Compound & Theory & Volume of the conventional unit cell [Å³] & Number of atoms in the cell & Volume per atom [Å³] \\
\hline
hexagonal tungsten monocarbide & MACE-MPA-0 (machine-learned potential) & 20.47 & 2 & 10.23 \\